DFT results

tetragonal Bi$_{4}$Ag$_{3}$SrBa$_{2}$ (space group P$\bar{4}$m2) by r2SCAN+rVV10 => resistivity–mean free path product along the worst axis 649 ×10⁻¹⁶ Ω m²
tetragonal SnCa$_{3}$Te$_{4}$ (space group P4/mmm) by DFT-HSE06 => ε$_{∞}$ 11.3, n 3.36, birefringence Δn 0.883, below-bandgap Fresnel reflectance 0.293, electronic contribution to the polarizability 47.4 Å³ per formula unit
monoclinic Np$_{2}$AgK$_{3}$Se$_{6}$ (space group C2/m) by r2SCAN+rVV10 => ΔE$_{hull}$ 40 meV per atom, cohesive energy 4.10 eV/atom, ρ 5.68 g/cm³, energy of formation including the spin-orbit interaction -1.425 eV/atom
K3BiCd2O6 (space group C2/m) by DFT-r2SCAN => energy offset between the first and second valence bands 0.00 eV